r²SCAN gives Ga4HfSc3Ta4 (I4mm, #107) (-4.5% uniaxial strain along [100], other dimensions held) a frequency of the lowest Γ-point optical mode (negative values denote imaginary frequencies) of 46.28 cm^-1.

vdW-DF-cx gives AsBa2F2SbZn2 (P4mm, #99) (remark: doubtful) a frequency of the lowest Γ-point optical mode (negative values denote imaginary frequencies) of 40.61 cm^-1.

GGA-PBEsol predicts that Sr4Br3Cl5 (Pm) has a frequency of the lowest Γ-point optical mode (negative values denote imaginary frequencies) of 29.19 cm^-1, an average electronic part of the relative permittivity of 3.000 and a n_avg (long-wavelength limit, mean over directions) of 1.732.

r²SCAN gives MgPb2SnTe4 (C2/m, #12) (at 3 GPa) a frequency of the lowest Γ-point optical mode (negative values denote imaginary frequencies) of 46.92 cm^-1.

GGA-PBEsol predicts that La6LuO2Sc (Fm-3m, #225) (+1% biaxial strain in the (001) plane, other dimensions held) has a frequency of the lowest Γ-point optical mode (negative values denote imaginary frequencies) of 48.71 cm^-1.

revPBE0 gives CuLaO3 (Ama2, #40) a frequency of the lowest Γ-point optical mode (negative values denote imaginary frequencies) of 108.5 cm^-1.

HSE06 predicts that kesterite Ag2S4SnZn has a frequency of the lowest Γ-point optical mode (negative values denote imaginary frequencies) of 38.80 cm^-1.

PET-OMat-S+D3(BJ) (machine-learned potential) predicts that Al4AsP3 (Amm2) has a frequency of the lowest Γ-point optical mode (negative values denote imaginary frequencies) of 77.26 cm^-1.

SevenNet-0 (machine-learned potential) predicts that ordered Ge0.375Si0.625 (I-42m, #121) has a frequency of the lowest Γ-point optical mode (negative values denote imaginary frequencies) of 122.1 cm^-1.

SOGGA predicts that BeLi2Sb2Zn (P-4m2, #115) has a frequency of the lowest Γ-point optical mode (negative values denote imaginary frequencies) of 54.05 cm^-1.

GGA-PBEsol predicts that MgTe (F-43m, #216) (+1% uniaxial strain along [001]) has a frequency of the lowest Γ-point optical mode (negative values denote imaginary frequencies) of 237.1 cm^-1, an average electronic part of the relative permittivity of 5.584, a n_avg (long-wavelength limit, mean over directions) of 2.363 and a Δn (ne − no) of 0.005.

GGA-PBEsol predicts that Fe3VZr2 (R-3m, #166) has a frequency of the lowest Γ-point optical mode (negative values denote imaginary frequencies) of 139.2 cm^-1.

PET-OMAD-S (machine-learned potential) predicts that ordered Sn0.4Ge0.6 (Imma, #74) (remark: metallic, and in good metals electrons carry most of the heat; the lattice part leaves out scattering by electrons, so may be too high) has a frequency of the lowest Γ-point optical mode (negative values denote imaginary frequencies) of 36.28 cm^-1, an average κL at 300 K of 10.82 W/m·K and an orientation-averaged phonon thermal conductivity at 300 K for isotopically pure material of 11.30 W/m·K.

GGA-PBEsol gives GaTaTiZn (I-4m2, #119) a frequency of the lowest Γ-point optical mode (negative values denote imaginary frequencies) of 142.9 cm^-1, a phonon-limited basal-plane resistivity at 300 K of 16.46 micro-ohm cm, a phonon-limited resistivity along the c axis at 300 K of 50.52 micro-ohm cm, a λ of 0.466 and an electronic MFP λe (T = 300 K) of 6.155 nm.

GGA-PBEsol gives CoMo3 (Immm, #71) (+0.5% uniaxial strain along [001]) a frequency of the lowest Γ-point optical mode (negative values denote imaginary frequencies) of 124.9 cm^-1.

GGA-PBEsol predicts that Ag3RbTe2 (P-3m1, #164) (-0.8% biaxial strain in the (0001) plane) has a frequency of the lowest Γ-point optical mode (negative values denote imaginary frequencies) of 36.07 cm^-1, an average electronic part of the relative permittivity of 6.139, a n_avg (long-wavelength limit, mean over directions) of 2.478 and a Δn (ne − no) of -0.189.

PET-MAD-S 1.6 (machine-learned potential) predicts that C15 TaV2 (-1.6% biaxial strain in the (111) plane) has a frequency of the lowest Γ-point optical mode (negative values denote imaginary frequencies) of 148.5 cm^-1.

r²SCAN gives CsP2V (Fd-3m, #227) a frequency of the lowest Γ-point optical mode (negative values denote imaginary frequencies) of 33.78 cm^-1.

GGA-PBEsol gives Cd2Mg2SSe5Zn2 (C2, #5) a frequency of the lowest Γ-point optical mode (negative values denote imaginary frequencies) of 44.35 cm^-1.

HSE06 predicts that ordered Mg0.25Hg0.25Zn0.5Te (P3m1, #156) (-3% biaxial strain in the (0001) plane, other dimensions held) has a frequency of the lowest Γ-point optical mode (negative values denote imaginary frequencies) of 23.44 cm^-1.

GGA-PBEsol predicts that Hf4P (Pm-3m, #221) has a frequency of the lowest Γ-point optical mode (negative values denote imaginary frequencies) of -54.60 cm^-1.

HISS predicts that AgH6RhTl2 (P-3m1, #164) has a frequency of the lowest Γ-point optical mode (negative values denote imaginary frequencies) of -175.5 cm^-1.

r²SCAN predicts that SrAg5 (P6/mmm) (-3% biaxial strain in the (11-20) plane) has a frequency of the lowest Γ-point optical mode (negative values denote imaginary frequencies) of 53.01 cm^-1.

r²SCAN gives infinite-layer CuO2Sr (-1.6% biaxial strain in the (001) plane) a frequency of the lowest Γ-point optical mode (negative values denote imaginary frequencies) of 158.9 cm^-1.

GFN1-xTB (tight binding) predicts that InGa4BP6 (P3m1) has a frequency of the lowest Γ-point optical mode (negative values denote imaginary frequencies) of 38.88 cm^-1.

MACE-MPA-0 (machine-learned potential) gives AlN6Sc5 (P2/m, #10) a frequency of the lowest Γ-point optical mode (negative values denote imaginary frequencies) of 156.7 cm^-1.

GGA-PBEsol predicts that Al7As6Sb (R3m, #160) has a frequency of the lowest Γ-point optical mode (negative values denote imaginary frequencies) of 35.75 cm^-1.

PET-OMat-S (machine-learned potential) predicts that hexagonal GePd2 has a frequency of the lowest Γ-point optical mode (negative values denote imaginary frequencies) of 62.48 cm^-1.

HSE06 gives BaSrBiVO6 (R3) (on the lattice of BaSrBiSbO6) a frequency of the lowest Γ-point optical mode (negative values denote imaginary frequencies) of 93.58 cm^-1.

PET-OMat-S (machine-learned potential) gives ordered Hg0.4Zn0.6S0.2Se0.8 (R3m, #160) a frequency of the lowest Γ-point optical mode (negative values denote imaginary frequencies) of 21.90 cm^-1, an average κL at 300 K of 1.799 W/m·K, an in-plane (⊥ c) lattice thermal conductivity at 300 K of 2.159 W/m·K, a lattice contribution to the c-axis thermal conductivity at 300 K of 1.078 W/m·K and an orientation-averaged phonon thermal conductivity at 300 K for isotopically pure material of 1.827 W/m·K.

r²SCAN gives AgF6K2Rh (Fm-3m, #225) a frequency of the lowest Γ-point optical mode (negative values denote imaginary frequencies) of -86.01 cm^-1, an average electronic part of the relative permittivity of 3.161, a n_avg (long-wavelength limit, mean over directions) of 1.778 and a Δn (ne − no) of 0.000.

GGA-PBEsol predicts that CaIn2O6Sn (R3, #146) (+0.75% biaxial strain in the (10-10) plane) has a frequency of the lowest Γ-point optical mode (negative values denote imaginary frequencies) of 128.6 cm^-1, an average electronic part of the relative permittivity of 4.574 and a n_avg (long-wavelength limit, mean over directions) of 2.139.